Calculated properties

## PdTi4N3 [P63/mmc]
DFT (r2SCAN) results
magnetic moment per formula unit: 0.00 μB

## K2AgVSe4 [Fddd]
r²SCAN+rVV10 results
net magnetic moment: 0.00 μB per formula unit

## γ-trisilicon tetranitride
DFT (r2SCAN) results
total magnetic moment: 0.00 μB per formula unit

## CdPo (cadmium polonide) [F4̄3m]
r²SCAN+rVV10 results
net moment per formula unit: 0.00 μB

## RbCaAs [P4/nmm]
r²SCAN+rVV10 results
magnetic moment: 0.00 μB/formula unit

## CdGa₄As₂Se₄ [C222]
r²SCAN+rVV10 results
magnetic moment: 0.00 μB per formula unit

## TiCo₃B₂ [P6/mmm]
DFT (PBE) results
magnetic moment: 0.00 μB per formula unit

## Y₂NiBiO₇ [Imma]
DFT (r2SCAN) results
remark: another spin order may be lower
total magnetic moment per formula unit: 1.00 μB

## BaAg₂Hg₂S₄ [P4/nbm]
r²SCAN+rVV10 results
magnetic moment: 0.00 μB per formula unit

## Y2Co6Al3B [P-6m2]
hybrid DFT (HSE06) results
remark: doubtful; another spin order may be lower
total spin moment: 8.54 μB per formula unit

## Hg₈Cd₃CrTe₁₂ [P1]
r²SCAN+rVV10 results
remark: the magnetic order is undecided
total magnetic moment: 3.99 μB/formula unit

## MoCo [R3̄m]
DFT (PBE) results
remark: not the ground state
total spin moment: 0.55 μB/formula unit

## AuSnF₈ [Cm]
DFT (r2SCAN) results
magnetic moment: 0.00 μB/formula unit

## Ba₂Co(OH)₆ [P2₁/c]
r²SCAN+U results
net moment per formula unit: 0.00 μB

## BaCu₂S₂ [P3̄m1]
r²SCAN+rVV10 results
total magnetic moment: 0.00 μB per formula unit

## CrOF [Pmmn]
DFT (r2SCAN) results
net magnetic moment: 0.00 μB/formula unit